First-principles data

Within r²SCAN's bands fitted to HSE06's (with spin-orbit coupling), As₂S₃ [#161] (temperature: 600, bands: hse06, doping: 21) is found to have a band gap of the bands used, in HSE06 with spin-orbit coupling, negative for an overlap of 2.17 eV.

Within r²SCAN's bands fitted to HSE06's (with spin-orbit coupling), PdS₂ [#15] (temperature: 600, bands: hse06, doping: 19) is found to have a band gap of the bands used, in HSE06 with spin-orbit coupling, negative for an overlap of 1.09 eV.